Q: What does optB86b-vdW give for La$_{2}$N (R$\bar{3}$m, No. 166)?
A: The volume of the unit cell (hexagonal axes) is 230.4 Å³, the number of atoms in the cell is 9 and the volume per atom is 25.60 Å³.

Task: estimate the r2SCAN+U result for TiMnNi2O6 (R3).
Answer: volume of the unit cell (hexagonal axes) 291.6 Å³ and number of formula units Z 3

Q: What does DFT-r2SCAN give for MnTe (P4/nmm, No. 129)?
A: The volume of the unit cell is 123.0 Å³, the number of formula units Z is 2 and the volume per atom is 30.76 Å³.

Task: estimate the DFT-r2SCAN result for stannite ZnCu$_{2}$GeS$_{4}$ (I$\bar{4}$2m, No. 121).
Answer: volume of the unit cell 296.5 Å³ and number of formula units Z 2

Q: What does DFT-r2SCAN give for Mg2Au2Ga (Immm)?
A: The volume of the unit cell is 187.3 Å³ and the number of formula units Z is 2.

Task: estimate the AM05 result for low cristobalite (SiO$_{2}$).
Answer: volume of the unit cell 185.5 Å³ and number of atoms in the cell 12

Q: What does PET-MAD-S 1.6 (machine-learned potential) give for Zn$_{3}$Sb$_{2}$S$_{2}$Cl$_{8}$ (C2/m, No. 12)?
A: The volume of the unit cell (30 atoms) is 727.1 Å³ and the volume per atom is 24.24 Å³.

Q: What does r2SCAN+U give for Cu3VO3 (P63/mmc)?
A: The volume of the unit cell (Z = 2) is 169.4 Å³ and the volume per atom is 12.10 Å³.